Computed values

PBE0 run on alpha-Al₂O₃, defect pair of Si replacing Al and Si replacing Al finished: complex binding energy (energy cost of separating the pair) for (Si_Al-Si_Al)•• from Si_Al• + Si_Al• = -0.44 eV, complex binding energy (energy cost of separating the pair) for (Si_Al-Si_Al)′′ from Si_Al′ + Si_Al′ = 2.04 eV
r2SCAN run on fergusonite-type SmTaO₄ finished: hole effective mass m_h* at 5° from the (001) normal = 1.1 m_0, hole effective mass at 5 degrees from the crystallographic a direction = 3.0 m_0, hole eff. mass (b direction) = 6.0 m_0
r2SCAN with HSE06 band edges run on Gd₅Si₃ in contact with Ge (111) (remark: 4f levels left out) finished: n-type Schottky barrier height = 0.50 eV, p-type Schottky barrier height = 0.15 eV
PBEsol run on Ti₄IrAu(1 1 0) in #123, 6.4 Å film finished: calculated band gap = 0.00 eV
r2SCAN run on LaY₄ in #65 finished: density of states N(E) averaged over approximately E_F ± 0.2 eV = 1.564 states/eV per atom, Hill-averaged shear modulus G_H = 22.22 GPa, Young's modulus E in the Hill approximation = 55.00 GPa, total energy with respect to the R-3m structure = -10.09 meV/atom, Voigt-Reuss-Hill Poisson ratio ν_VRH = 0.238, aggregate compressional wave velocity V_P = 3.662 km/s
r2SCAN+rVV10 run on rhombohedral CuGaO₂ (11-20) covered by tetragonal TaP (101) finished: d_min (film–substrate) = 1.72 Å, dipole-induced potential shift at the interface = 0.96 eV
HSE06 run on cubic In₂O₃, defect pair of Hf replacing In and Hf replacing In finished: complex binding energy (energy cost of separating the pair) for Fermi level at the host's own trapped hole's level = -0.30 eV, complex binding energy (energy cost of separating the pair) for Fermi energy at mid-gap = -0.30 eV, complex binding energy (energy cost of separating the pair) for Fermi energy at the conduction band edge = -0.30 eV, complex binding energy (energy cost of separating the pair) for neutral pair from neutral constituents = -0.30 eV
r2SCAN+rVV10 run on BiCu₄O₃ in #2 finished: volume = 13.7 Å³/atom
r2SCAN run on Ca₃Ag₂Ga in #123 finished: shortest Ca–Ga bond length = 3.17 Å, shortest Ca–Ag bond length = 3.19 Å
LAK run on BaY₂O₄ in #227 (remark: doubtful: it includes the strain energy of another functional's geometry) finished: enthalpy of formation = -3.62 eV/atom
r2SCAN+U run on Ac₂TiVO₆ in #14 finished: EFG tensor eigenvalue V_zz for V = 0.40 ×10²¹ V/m², EFG asymmetry parameter η at the V site = 0.43, absolute value of the nuclear quadrupole coupling constant of vanadium = 0.497 MHz, highest-frequency V NQR line = 0.104 MHz
r2SCAN run on CaAg2Ga5 in Immm finished: real part ε_1 of the complex permittivity for 633 nm light = -17, imaginary part of the dielectric function at 633 nm = 33